Simulation summary

zinc diselenite (Pbcn), As_{Se} defect by r2SCAN+rVV10, against HSE06's band edges -> acceptor ionization energy 1.59 eV, distance of the deepest charge transition level from the closer band edge 1.59 eV
C5H4O2N4 (P-1), C_{N} defect by r2SCAN+rVV10, against HSE06's band edges -> acceptor ionization energy 1.62 eV, distance of the deepest charge transition level from the closer band edge 1.53 eV